Crystal	Space group	Method	CIELAB lightness L*	a* coordinate in CIELAB color space	b* value	C* value in CIELAB color space
cubic Laves phase SrAl2	-	DFT-r2SCAN	80	6	-1	6
Ba2In2Ga	C2/m, No. 12	DFT-r2SCAN	71	3	-2	4
SrIrIn6	P4/mmm, No. 123	DFT-r2SCAN	80	0.00	-3	3
Li4P3	Pnma	DFT-r2SCAN	54	11	-4	11